First-principles data

Crystal, Space group, Theory, Remark, Magnetic moment [μB per formula unit]
CuO11V4, No. 8, r2SCAN+U, the magnetic order is undecided, 1.00
Hf3N2, No. 164, r2SCAN meta-GGA, -, 0.00
GeNiO2, No. 4, r2SCAN+U, -, 0.00
Ca6NiSb2, No. 189, r2SCAN+rVV10, -, 0.00
Ir2O6Sn, No. 12, r2SCAN+rVV10, -, 0.00
Cu2MnNi, No. 139, HSE12s, -, 5.0
La2CoMnO6, P21/c, r2SCAN+U, -, 6.0
CGa, No. 14, r2SCAN+rVV10, -, 0.00
CeF6NiTl, No. 163, r2SCAN+U, -, 3.00
LiNa2NpS4, No. 10, r2SCAN meta-GGA, -, 0.00
Cl3CsMn, No. 160, r2SCAN meta-GGA, another spin order may be lower, 1.67
CrSSe, No. 156, DFT-LDA, another spin order may be lower, 2.05
Bi8Ca3Ni4, No. 55, DFT (PBE), -, 0.00
Fe3Ni, No. 223, r2SCAN meta-GGA, -, 9.15
Lu3RhPd2Sn3, P-62m, r2SCAN meta-GGA, -, 0.00
L12 Fe3Pt, No. 221, WC, -, 7.80
MoTe2, No. 194, HSE06+D3, -, 0.00
Co2Nb4PdSe12, No. 12, r2SCAN+rVV10, -, 0.00
orthorhombic EuF3, -, r2SCAN meta-GGA, -, 6.0
PdSb2, No. 58, r2SCAN meta-GGA, -, 0.00
CaCu2F9, No. 150, r2SCAN meta-GGA, -, 0.00
MnPd4Sc, No. 216, DFT (PBEsol), another spin order may be lower, 4.74
pyrite CoS2, -, r2SCAN+rVV10, -, 1.00
MnSb4, No. 2, r2SCAN meta-GGA, another spin order may be lower, 2.82
BaCu2KP2, No. 164, r2SCAN+rVV10, -, 0.00
Ca7Cu8O16Zn, No. 99, HSE06 hybrid DFT, -, 0.00
CsEuInTe3, No. 63, DFT (PBE), -, 6.89
Se4Ti5, No. 87, r2SCAN meta-GGA, the magnetic order is undecided, 0.00
Nb2O8VW, No. 12, DFT (PBEsol), not the ground state, 2.11
GeMgNa2Te4, No. 121, r2SCAN meta-GGA, -, 0.00
CsRbTe2, No. 26, r2SCAN+rVV10, -, 0.00
CaH, No. 166, rev-vdW-DF2, -, 0.00